Calculated properties

When a small electron polaron in orthorhombic carnegieite AlNaSiO₄ is calculated with r²SCAN (remark: no self-trapped carrier was found), the polaron stabilization energy is 0.00 eV. When a small electron polaron in Mo₄Nd₂TlLiO₁₆ (C2/c) is calculated with r²SCAN, the polaron stabilization energy is 0.88 eV, the energy level below the conduction band minimum is 1.95 eV, the lattice distortion energy is 1.07 eV and the hopping activation energy Ea is 0.33 eV.